Within MS-B86bl, trigonal Ti3MoAl2 (P-3m1, no. 164) (-1.5% [0001] uniaxial strain) (remark: doubtful: the cell may not be fully relaxed) is found to have an axial stress under uniaxial loading (tensile positive) of -3.928 GPa.